Computed values

crystal & space group & method & T$_{C}$ (4f magnetic moments excluded) [K] & magnetic ordering temperature in the mean-field approximation with 4f moments omitted [K] & θ$_{CW}$ without 4f moments [K] & energy span of the magnon dispersion [meV] \\
\hline
orthorhombic NdNiO$_{3}$ (neodymium nickel oxide) & Pnma & r2SCAN meta-GGA & 420 & 700 & 700 & 927 \\